Calculated properties

Cr3B7O13Br [F-43c] (at 300 K) was studied in r2SCAN+U, where its κ_L equals 4.8 W/mK, its lattice contribution to thermal conductivity in the isotopically pure limit equals 4.8 W/mK, its lattice thermal conductivity of a polycrystal with 100 nm grains equals 3.3 W/mK, its phonon thermal diffusivity equals 2.0 mm²/s, its volumetric specific heat at constant volume equals 2.42 MJ/(m³ K) and its specific-heat-weighted anharmonic phonon linewidth in percent of frequency equals 4.0.
InAlW2O8 [P-3m1] was studied in r2SCAN+U, where its electron effective mass equals 3.20 mₑ.
Within HSE06, ZnCdTeS [Cc] is found to have a net magnetization of 0.00 Bohr magnetons per atom.
Sc6Si2SeS3 [C2/m] was studied in r2SCAN, where its bulk modulus equals 90 GPa.
Within r2SCAN with HSE06 band edges, La_Zr in ordered Hf0.5Zr0.5O2 [Cmmm] (in the growth regime where the defect forms most readily) is found to have an E_f(q = +1, E_F = E_VBM) of 3.03 eV, an E_f(q = 0, E_F = E_VBM) of 2.95 eV and an E_f(q = -1, E_F = E_VBM) of 3.54 eV.
the (110) FeCaOSe surface [Cmc21] (CaSe termination above CaSe, from the bulk band edges) was studied in HSE06, where its surface EA equals 2.06 eV.
Within r2SCAN+rVV10, Mg(BF4)3 [P63/m] is found to have a B 2p projected DOS at the Fermi level (states/eV per B atom) of 0.007 and a F 2p projected DOS at the Fermi level (states/eV per F atom) of 0.40.
Within r2SCAN, GaMg2Ca3 [Cmmm] is found to have a nearest-neighbour bond length d(Ca–Ga) of 3.13 Å and a nearest-neighbour bond length d(Ca–Mg) of 3.27 Å.
Within r2SCAN, VMn2Se4 [C2/m] is found to have a 11 component of the elastic stiffness tensor in Voigt notation of 109 GPa, a 12 component of the elastic stiffness tensor in Voigt notation of 49.9 GPa, a 13 component of the elastic stiffness tensor in Voigt notation of 43.8 GPa, a 22 component of the elastic stiffness tensor in Voigt notation of 106 GPa, a 23 component of the elastic stiffness tensor in Voigt notation of 41.6 GPa and a 33 component of the elastic stiffness tensor in Voigt notation of 125 GPa.
Within r2SCAN+rVV10, Zn6V [R-3] is found to have a G of 41 GPa and an elastic modulus of 108 GPa.
Within r2SCAN+SOC, a neutral Hf vacancy (site 2 of 2) in Hf4ZnInN2 [P-6m2] (32-atom cell) is found to have a DOS near E_F (about ±0.4 eV) of 0.365 states/eV per atom.
Within r2SCAN+U, Tl2FeP2O6 [C2/m] is found to have a per-atom electron population of the occupied P(3p) states of 1.5, a DOS-weighted average of E − E_VBM over occupied P 3p states of -6.40 eV, a per-atom electron population of the occupied O(2p) states of 5.0 and a DOS-weighted average of E − E_VBM over occupied O 2p states of -4.07 eV.
monoclinic indium monoselenide [C2/m] was studied in r2SCAN+rVV10, where its energy above the hull (EAH) equals 14 meV/atom, its E_coh per atom equals 3.31 eV/atom and its density equals 6.04 g cm⁻³. Measurements on InSe (phase not stated) find a density of 5.55 g/cm³.
HgCu2SiSe4 [Pmn21] (temp. 300 K) was studied in r2SCAN, where its phonon frequency below which 50% of the heat is carried for a grain size of 100 nm equals 29 cm^-1 and its phonon frequency below which 90% of the heat is carried for a grain size of 100 nm equals 102 cm^-1.
Within r2SCAN+U, a random substitutional alloy of Mg0.625Ni0.375WO4 [P2/c] is found to have a mean magnitude of m_s(Ni) inside atomic spheres of 1.71 μ_B.
VTe4 [P4/mcc] was studied in r2SCAN + SOC, where its V orbital magnetic moment (spin quantization axis along c) equals 0.001 μ_B and its Te orbital magnetic moment (spin quantization axis along c) equals -0.002 μ_B.
Within r2SCAN, IrPd2Pt9 [P4/mmm] is found to have a nearest-neighbour bond length d(Ir–Pt) of 2.75 Å, a nearest-neighbour spacing d(Pt–Pt) of 2.75 Å and a nearest-neighbour bond length d(Pd–Pt) of 2.77 Å.
In2YbP2 [R-3m] was studied in r2SCAN, where its EFG V_zz (In) equals -10.1 ×10²¹ V/m², its η of the EFG at In equals 0.00, its magnitude of C_Q(In) equals 188 MHz, its frequency of the uppermost In NQR line equals 31.4 MHz, its EFG V_zz (P) equals -2.36 ×10²¹ V/m² and its η of the EFG at P equals 0.00.
Ni7Ge4 [Imm2] was studied in r2SCAN, where its G equals 60 GPa and its elastic modulus equals 162 GPa.
Within r2SCAN, thallium(I) orthovanadate (Tl3VO4) [Imm2] is found to have a largest effective transverse piezoelectric coefficient of a clamped film of 0.54 C m⁻² and a maximum energy harvesting figure of merit of 1.4 GPa.
the (011) RbF·H2O surface [Pnma] (H termination above O, H and Rb, from the bulk band edges) was studied in r2SCAN, where its surface EA equals -0.13 eV.
Within r2SCAN+rVV10, BiAg2Sr2As [P-6m2] is found to have a nearest-neighbour bond length d(Ag–As) of 2.72 Å, a nearest-neighbour bond length d(Ag–Bi) of 2.72 Å and a nearest-neighbour bond length d(Sr–Ag) of 3.38 Å.
Mg2Tl [P-62m] was studied in r2SCAN, where its resistivity at 300 K with current parallel to a equals 37 μΩ·cm and its resistivity ρ_c at T = 300 K equals 12 μΩ·cm.
Mobile electrons in TeS [P1] was studied in HSE06 + SOC, where its maximum S²σ/τ at 300 K equals 5.5 ×10¹⁰ W/(m K² s), its maximum S²σ/τ at 600 K equals 20 ×10¹⁰ W/(m K² s) and its maximum S²σ/τ at 900 K equals 38 ×10¹⁰ W/(m K² s).